Simulation summary

cesium iodate (CsIO$_3$) in No. 160 was studied in r2SCAN meta-GGA (remark: without LO-TO splitting), where its maximum zone-center phonon frequency (no LO-TO splitting) equals 768 1/cm.
YSGG (YSGG) was studied in r2SCAN meta-GGA (remark: without LO-TO splitting), where its maximum zone-center phonon frequency (no LO-TO splitting) equals 739 1/cm.